{"formula": "Ca₈Mg₂Pt", "sg": "C2/m", "xc": "DFT (r2SCAN)", "energy above hull [meV/atom]": 59, "cohesive energy [eV/atom]": 2.56, "states at Fermi level [per eV per atom]": 1.01, "unenhanced Sommerfeld coefficient [mJ/(mol K²)]": 26.2, "density [g/cm³]": 2.50, "formation energy with spin-orbit coupling [eV/atom]": -0.206}